1. ZrTi (No. 51): r2SCAN ρλ along the worst axis 13.8 ×10⁻¹⁶ Ω m²
2. Cu5Ge (No. 65): r2SCAN ρλ along the worst axis 9.05 ×10⁻¹⁶ Ω m²